Simulation summary

Gd₂Cu(SeO₃)₄ in P2₁/c was studied in r2SCAN+U, where its magnetisation equals 0.54 T. zinc germanium phosphide (ZnGeP₂) in Aem2 was studied in r2SCAN, where its median energy of the optical transitions equals 4.241 eV and its energy relative to the I-42d order equals 34.94 meV/atom.